{"compound": "Mg₇Sc₃", "space_group": "#12", "method": "r2SCAN", "ħω_p [eV]": 3.25, "RMS Fermi velocity [×10⁵ m/s]": 3.62, "interconnect figure of merit ρλ [×10⁻¹⁶ Ω m²]": 18.5, "smallest intraband plasma frequency [eV]": 2.86, "maximum plasma frequency [eV]": 3.58, "resistivity × MFP along the best axis [×10⁻¹⁶ Ω m²]": 15.8}
{"compound": "Mn₂Se₃", "space_group": "#166", "method": "r2SCAN+rVV10", "ħω_p [eV]": 2.86, "RMS Fermi velocity [×10⁵ m/s]": 5.35, "interconnect figure of merit ρλ [×10⁻¹⁶ Ω m²]": 34.0, "smallest intraband plasma frequency [eV]": 2.03, "maximum plasma frequency [eV]": 3.20, "resistivity × MFP along the best axis [×10⁻¹⁶ Ω m²]": 28.3}
{"compound": "Ba₂ScCmO₆", "space_group": "#225", "method": "r2SCAN", "ħω_p [eV]": 2.15, "RMS Fermi velocity [×10⁵ m/s]": 3.38, "interconnect figure of merit ρλ [×10⁻¹⁶ Ω m²]": 36.7, "charge-current spin polarization Pj [%]": 100}
{"compound": "Pd4AlSi", "space_group": "Pnma", "method": "r2SCAN", "ħω_p [eV]": 4.16, "RMS Fermi velocity [×10⁵ m/s]": 5.80, "interconnect figure of merit ρλ [×10⁻¹⁶ Ω m²]": 17.1, "smallest intraband plasma frequency [eV]": 3.52, "maximum plasma frequency [eV]": 4.68, "resistivity × MFP along the best axis [×10⁻¹⁶ Ω m²]": 14.1}
{"compound": "C₂NbTh", "space_group": "#62", "method": "r2SCAN", "ħω_p [eV]": 2.83, "RMS Fermi velocity [×10⁵ m/s]": 3.90, "interconnect figure of merit ρλ [×10⁻¹⁶ Ω m²]": 25.3, "smallest intraband plasma frequency [eV]": 2.29, "maximum plasma frequency [eV]": 3.35, "resistivity × MFP along the best axis [×10⁻¹⁶ Ω m²]": 19.5}
{"compound": "CaScZn₁₇", "space_group": "#160", "method": "r2SCAN", "ħω_p [eV]": 4.01, "RMS Fermi velocity [×10⁵ m/s]": 6.25, "interconnect figure of merit ρλ [×10⁻¹⁶ Ω m²]": 20.4, "smallest intraband plasma frequency [eV]": 3.70, "maximum plasma frequency [eV]": 4.15, "resistivity × MFP along the best axis [×10⁻¹⁶ Ω m²]": 19.1}
{"compound": "AuCuSb₃", "space_group": "#188", "method": "r2SCAN", "ħω_p [eV]": 5.84, "RMS Fermi velocity [×10⁵ m/s]": 8.81, "interconnect figure of merit ρλ [×10⁻¹⁶ Ω m²]": 13.4, "smallest intraband plasma frequency [eV]": 5.68, "maximum plasma frequency [eV]": 6.16, "resistivity × MFP along the best axis [×10⁻¹⁶ Ω m²]": 12.1}
{"compound": "Hf₄N₈ScZr₃", "space_group": "#166", "method": "r2SCAN", "ħω_p [eV]": 6.83, "RMS Fermi velocity [×10⁵ m/s]": 8.36, "interconnect figure of merit ρλ [×10⁻¹⁶ Ω m²]": 9.33, "smallest intraband plasma frequency [eV]": 6.82, "maximum plasma frequency [eV]": 6.83, "resistivity × MFP along the best axis [×10⁻¹⁶ Ω m²]": 9.27}
{"compound": "LaPRh₂Sb", "space_group": "#129", "method": "r2SCAN", "ħω_p [eV]": 3.21, "RMS Fermi velocity [×10⁵ m/s]": 4.24, "interconnect figure of merit ρλ [×10⁻¹⁶ Ω m²]": 21.7, "smallest intraband plasma frequency [eV]": 2.02, "maximum plasma frequency [eV]": 3.67, "resistivity × MFP along the best axis [×10⁻¹⁶ Ω m²]": 17.1}
{"compound": "CuIn₃Pd₁₂", "space_group": "#123", "method": "r2SCAN", "ħω_p [eV]": 3.85, "RMS Fermi velocity [×10⁵ m/s]": 3.75, "interconnect figure of merit ρλ [×10⁻¹⁶ Ω m²]": 15.6, "smallest intraband plasma frequency [eV]": 3.35, "maximum plasma frequency [eV]": 4.07, "resistivity × MFP along the best axis [×10⁻¹⁶ Ω m²]": 13.5}
{"compound": "Bi₄Pd₂Rh", "space_group": "#12", "method": "r2SCAN", "ħω_p [eV]": 4.84, "RMS Fermi velocity [×10⁵ m/s]": 6.92, "interconnect figure of merit ρλ [×10⁻¹⁶ Ω m²]": 15.6, "smallest intraband plasma frequency [eV]": 3.98, "maximum plasma frequency [eV]": 5.90, "resistivity × MFP along the best axis [×10⁻¹⁶ Ω m²]": 11.3}
{"compound": "PtS₆V₂", "space_group": "#12", "method": "r2SCAN+rVV10", "ħω_p [eV]": 1.93, "RMS Fermi velocity [×10⁵ m/s]": 3.76, "interconnect figure of merit ρλ [×10⁻¹⁶ Ω m²]": 53.2, "smallest intraband plasma frequency [eV]": 0.51, "maximum plasma frequency [eV]": 3.11, "resistivity × MFP along the best axis [×10⁻¹⁶ Ω m²]": 22.2}